DFT results

With r2SCAN+U, we obtain for O12Pu3Rb4Y (Immm) an E_hull of 45 meV atom⁻¹ and a ρ of 7.06 g/cm^3. With r2SCAN with HSE06 band edges, we obtain for a Cu vacancy defect in Cu6S8Se4Sn3Zn3 (Cm) (site 4b at 0.16 0.25 0.33) an E(0/1−) - E_VBM of 0.05 eV and an E_CBM - E(0/1−) of 0.88 eV. Calculations on La4Y5 (I4/mmm) with DFT-r2SCAN yield an ω_p of 2.60 eV, an rms band velocity at the Fermi level of 3.12 ×10⁵ m/s, a λ × ρ_0 of 24.0 ×10⁻¹⁶ Ω m², a minimum plasma energy ħω_p of 2.40 eV, a largest principal value of ω_p of 2.97 eV and a figure of merit ρλ along the optimal transport axis of 18.4 ×10⁻¹⁶ Ω m². Calculations on Ca2In9Y (P4/mmm) with DFT-r2SCAN yield an ε″ (interband, 0.5 eV) of 71, an ε″ (interband, 0.75 eV) of 67, an ε″ (interband, 1 eV) of 51, an ε″ (interband, 1.25 eV) of 50, an ε″ (interband, 1.5 eV) of 42 and an ε″ (interband, 2 eV) of 17.